| compound | space group | theory | result |
|---|---|---|---|
| AgHgPO4 | Fdd2, orthorhombic | r2SCAN meta-GGA | 4d-projected electron count per Ag site in the occupied bands 9.9; mean energy of the filled silver 4d states measured from the valence band edge -1.82 eV; 5d-projected electron count per Hg site in the occupied bands 9.9; mean energy of the filled mercury 5d states measured from the valence band edge -6.01 eV; 3p-projected electron count per P site in the occupied bands 1.1; mean energy of the filled phosphorus 3p states measured from the valence band edge -6.15 eV |
| C15H9BrN6O8 | P-1, triclinic | r²SCAN+rVV10 | 2p-projected electron count per C site in the occupied bands 2.6; mean energy of the filled carbon 2p states measured from the valence band edge -5.75 eV; 1s-projected electron count per H site in the occupied bands 0.6; mean energy of the filled hydrogen 1s states measured from the valence band edge -6.76 eV; 2p-projected electron count per O site in the occupied bands 4.3; mean energy of the filled oxygen 2p states measured from the valence band edge -4.17 eV |
| Ce2Co7B3 (cerium cobalt boride) | P6/mmm, hexagonal | r2SCAN meta-GGA | 2p-projected electron count per B site in the occupied bands 2.6; occupied B 2p band center relative to the Fermi level -4.07 eV |
| Tm-Mg-Sn compound TmMgSn | I4/mmm, tetragonal | r2SCAN meta-GGA | 5d-projected electron count per Tm site in the occupied bands 2.2; occupied Tm 5d band center relative to the Fermi level -1.90 eV; 5s-projected electron count per Sn site in the occupied bands 1.4; occupied Sn 5s band center relative to the Fermi level -7.59 eV; 5p-projected electron count per Sn site in the occupied bands 3.6; occupied Sn 5p band center relative to the Fermi level -2.25 eV |
| In4GeS3 | Pmmn, orthorhombic | r²SCAN+rVV10 | 5s-projected electron count per In site in the occupied bands 1.2; occupied In 5s band center relative to the Fermi level -5.48 eV; 5p-projected electron count per In site in the occupied bands 1.4; 4s-projected electron count per Ge site in the occupied bands 1.3; occupied Ge 4s band center relative to the Fermi level -9.04 eV; 4p-projected electron count per Ge site in the occupied bands 3.0 |
| RhGeTe4 | C2/m | r²SCAN+rVV10 | 4d-projected electron count per Rh site in the occupied bands 8.3; occupied Rh 4d band center relative to the Fermi level -2.86 eV; 4s-projected electron count per Ge site in the occupied bands 1.6; occupied Ge 4s band center relative to the Fermi level -8.59 eV; 4p-projected electron count per Ge site in the occupied bands 2.5; 5s-projected electron count per Te site in the occupied bands 1.8 |
| Ca-Au-Zn-Sn compound Ca2Au4ZnSn3 | P-4m2, tetragonal | r2SCAN meta-GGA | 5p-projected electron count per Sn site in the occupied bands 3.4; occupied Sn 5p band center relative to the Fermi level -3.11 eV |
| Ni-Zn-In compound Ni5Zn4In | P4/mmm, tetragonal | r2SCAN meta-GGA | 3d-projected electron count per Ni site in the occupied bands 9.1; occupied Ni 3d band center relative to the Fermi level -1.78 eV; 3d-projected electron count per Zn site in the occupied bands 10; occupied Zn 3d band center relative to the Fermi level -7.41 eV; 5s-projected electron count per In site in the occupied bands 1.1; occupied In 5s band center relative to the Fermi level -6.90 eV |
| BaIrAl3 | Pm-3m | r2SCAN meta-GGA | 5p-projected electron count per Ba site in the occupied bands 5.9; occupied Ba 5p band center relative to the Fermi level -14.16 eV; 5d-projected electron count per Ir site in the occupied bands 8.3; occupied Ir 5d band center relative to the Fermi level -4.49 eV; 3p-projected electron count per Al site in the occupied bands 2.2; occupied Al 3p band center relative to the Fermi level -3.61 eV |
| Mg4PdPt15 | P4/mmm | r2SCAN meta-GGA | 4d-projected electron count per Pd site in the occupied bands 9.3; occupied Pd 4d band center relative to the Fermi level -2.79 eV; 5d-projected electron count per Pt site in the occupied bands 9.0; occupied Pt 5d band center relative to the Fermi level -3.34 eV |
| Rb2UPo3 | C2/m | r²SCAN+rVV10 | 6p-projected electron count per Po site in the occupied bands 4.6; mean energy of the filled polonium 6p states measured from the valence band edge -1.58 eV |
| SrNiRhGe2 | P4/nmm | r2SCAN meta-GGA | 4p-projected electron count per Ge site in the occupied bands 3.1; occupied Ge 4p band center relative to the Fermi level -3.16 eV |
| Sc-Ru-Al compound ScRu2Al | Imm2, orthorhombic | r2SCAN meta-GGA | 3d-projected electron count per Sc site in the occupied bands 1.9; occupied Sc 3d band center relative to the Fermi level -2.64 eV; 4d-projected electron count per Ru site in the occupied bands 7.4; occupied Ru 4d band center relative to the Fermi level -2.68 eV; 3p-projected electron count per Al site in the occupied bands 2.2; occupied Al 3p band center relative to the Fermi level -3.41 eV |
| Fr2KInCl6 (francium potassium indium chloride) | Fm-3m, cubic | r²SCAN+rVV10 | 3p-projected electron count per K site in the occupied bands 6.0; mean energy of the filled potassium 3p states measured from the valence band edge -10.95 eV; 5s-projected electron count per In site in the occupied bands 0.8; mean energy of the filled indium 5s states measured from the valence band edge -5.87 eV; 5p-projected electron count per In site in the occupied bands 1.4; 3p-projected electron count per Cl site in the occupied bands 5.6 |
| Ag3TiSe4 | P-43m | r²SCAN+rVV10 | 4d-projected electron count per Ag site in the occupied bands 9.7; occupied Ag 4d band center relative to the Fermi level -3.76 eV; 3d-projected electron count per Ti site in the occupied bands 2.8; occupied Ti 3d band center relative to the Fermi level -1.93 eV; 4p-projected electron count per Se site in the occupied bands 4.6; occupied Se 4p band center relative to the Fermi level -2.44 eV |
| CeIrSi2 (cerium iridium silicide) | Cmcm, orthorhombic | r2SCAN meta-GGA | 5d-projected electron count per Ce site in the occupied bands 2.4; occupied Ce 5d band center relative to the Fermi level -2.71 eV; 4f-projected electron count per Ce site in the occupied bands 1.1; occupied Ce 4f band center relative to the Fermi level -0.48 eV; 5d-projected electron count per Ir site in the occupied bands 8.1; occupied Ir 5d band center relative to the Fermi level -3.37 eV |